Calculated properties

V-W-Cr compound V3W3Cr2 in Immm by r2SCAN => energy above hull 65 meV/atom, cohesive energy 5.61 eV/atom, states at Fermi level 0.57 per eV per atom, unenhanced Sommerfeld coefficient 10.72 mJ/(mol K²), density 12.13 g/cm³, formation energy with spin-orbit coupling 0.012 eV/atom
TaTi3CN3 in P4mm by PBEsol+DMFT => electronic heat capacity coefficient γ 8.528 mJ/(mol K²)
WCo3Al2 in P4/mmm by r2SCAN => energy above hull 48 meV/atom, cohesive energy 5.20 eV/atom, states at Fermi level 0.36 per eV per atom, unenhanced Sommerfeld coefficient 5.04 mJ/(mol K²), density 9.53 g/cm³, formation energy with spin-orbit coupling -0.305 eV/atom
olivine lithium iron arsenate (LiFeAsO4) by r²SCAN+U => isochoric heat capacity (50 K) 18.2 J/(mol K), isochoric heat capacity (100 K) 55.3 J/(mol K), isochoric heat capacity (200 K) 105.0 J/(mol K), isochoric heat capacity (298 K) 130.9 J/(mol K), isochoric heat capacity (600 K) 159.6 J/(mol K), isochoric heat capacity (1000 K) 168.7 J/(mol K)